At the DFT (r2SCAN) level, Hf₃RhAu₂Al₃ in P6̄2m shows a calculated electronic band gap Eg with SOC included of 0.00 eV.
At the hybrid DFT (HSE06) level, Ba₂HgB₂S₆ in C2/m shows a calculated minimum direct energy gap of 1.31 eV, a calculated electronic band gap Eg with SOC included of 1.17 eV and a calculated SOC-corrected minimum direct gap of 1.30 eV.
At the hybrid DFT (HSE06) level, BaCu(CO₃)F₂ in P6₃/m shows a high-frequency dielectric constant of 2.85, a RI of 1.69, a n_max − n_min of 0.105, an electronic zero-frequency reflectivity R(0) of 0.066 and an αe of 9.03 Å³ per formula unit.
According to DFT (r2SCAN), a substitutionally disordered alloy of P₀.₇₅Cu₁.₂₅O in Pn3̄m (remark: The cell didn't keep the structure that is given, since its atoms moved up to 3.6 Å from their sites and it was strained by 7%, so its values are those of a distorted form) has a ΔHf of -0.56 eV atom⁻¹.